cubic Ag2O; revPBE; cell volume: 116.1 Å³; number of formula units Z: 2
CeSn3 (Pm-3m, #221); DFT-PBEsol; cell volume: 99.51 Å³; number of formula units Z: 1
Cs2S2 (Immm, #71); DFT-r2SCAN; conventional cell volume (Z = 2): 344.6 Å³
NbO (Pm-3m, #221); optB88-vdW; volume of the conventional unit cell (Z = 3): 75.82 Å³; volume per atom: 12.64 Å³
CsSmHf2O6 (Pmc2_1, #26); DFT-r2SCAN; cell volume V: 281.2 Å³; number of atoms in the cell: 20; volume per atom: 14.06 Å³
Cd4Hg2MgZnTe8 (P1, #1); DFT-HSE06; cell volume (16 atoms): 548.5 Å³
Li2ZrS3 (C2/m, #12); DFT-r2SCAN; cell volume: 432.7 Å³; number of formula units Z: 4
Ce2Fe15Ga2 (R-3m); DFT-r2SCAN; volume of the unit cell (hexagonal axes): 807.1 Å³; number of atoms in the cell: 57; volume per atom: 14.16 Å³
KMo3S3 (P6_3/m, #176); r2SCAN+rVV10; unit cell volume: 289.7 Å³; number of atoms in the cell: 14
AgNi(SO4)2 (C2/m, #12); r2SCAN+U; cell volume (24 atoms): 288.7 Å³
Cu3ZnSi4O12 (Pmn21); r2SCAN+U; cell volume (Z = 2): 468.4 Å³
simple cubic Sb; r2SCAN+D3(BJ); volume of the conventional unit cell (1 atom): 28.75 Å³
Mg5CuHg3 (P-62m, #189); DFT-r2SCAN; unit cell volume (Z = 1): 176.3 Å³; volume per atom: 19.59 Å³
Pd2PtCo3O6 (C2/m); PET-OMAD-S (machine-learned potential); volume of the conventional unit cell: 241.5 Å³; number of formula units Z: 2
Tl3Be2Br11 (P321, #150); r2SCAN+rVV10; volume of the conventional unit cell (Z = 1): 461.4 Å³
Fe2PtPdNi2 (P4/mmm); DFT-r2SCAN; unit cell volume (6 atoms): 76.25 Å³
HfNbAg (I4mm, #107); DFT (LDA); cell volume V (6 atoms): 106.7 Å³; volume per atom: 17.78 Å³
Au4In3 (I4/mmm, #139); DFT-HSE06; unit cell volume (14 atoms): 281.9 Å³; volume per atom: 20.14 Å³
ordered Hg0.5Mg0.5Te (P3m1, #156); DFT-PBEsol; unit-cell volume: 136.1 Å³; number of atoms in the cell: 4
NbPdGe (P6_3/mmc, #194); DFT-r2SCAN; unit-cell volume: 95.03 Å³; number of formula units Z: 2
Pb3CdS2Se2 (R-3m, #166); DFT-HSE06; volume of the conventional unit cell (hexagonal axes): 628.4 Å³; number of formula units Z: 3
Mg2YCo2 (I4/mmm); DFT-r2SCAN; cell volume V: 191.9 Å³; number of formula units Z: 2
V3CAs (Cmcm, #63); DFT-PBE; unit cell volume: 243.0 Å³; number of formula units Z: 4
SnZnTeSe (R3m, #160); DFT-PBE; cell volume (hexagonal axes, Z = 6): 694.8 Å³